{"compound": "Li₂RaSiS₄", "space_group": "I4̄2m, No. 121", "method": "r²SCAN+D4", "effective mass of electrons [mₑ]": 0.45}
{"compound": "RbPbCrCl6", "space_group": "P312", "method": "r²SCAN+U+rVV10", "effective mass of electrons [mₑ]": 15.00}
{"compound": "InSbF₄", "space_group": "P2₁/c, No. 14", "method": "r²SCAN+rVV10", "effective mass of electrons [mₑ]": 1.00}
{"compound": "C₁₆H₁₅N₃", "space_group": "P1̄, No. 2", "method": "r²SCAN+rVV10", "effective mass of electrons [mₑ]": 10.00}
{"compound": "B₂SbAs", "space_group": "Cm, No. 8", "system": "uniaxially strained by +1% along [100]", "method": "GLLB-SC", "effective mass of electrons [mₑ]": 0.28}
{"compound": "BaP3", "space_group": "P21/c", "method": "HSE06", "remark": "doubtful", "effective mass of electrons [mₑ]": 0.68}
{"compound": "Sr3MnSnO7", "space_group": "I4mm", "method": "r²SCAN+U", "effective mass of electrons [mₑ]": 0.43}
{"compound": "ordered AlAs₀.₈Sb₀.₂", "space_group": "I4̄m2, No. 119", "method": "rMGGAC", "effective mass of electrons [mₑ]": 0.36}